Calculated properties

DFT-r2SCAN run on LaCoIrSi2 (space group I-4m2) finished: volume of the unit cell (Z = 2) = 169.3 Å³